First-principles data

According to r²SCAN, hexagonal In7Ga4 (P-6m2) has a colour CIELAB (L*) of 94, a colour CIELAB (a*) of 0.00, a colour CIELAB (b*) of 1 and a colour CIELAB (C*) of 1.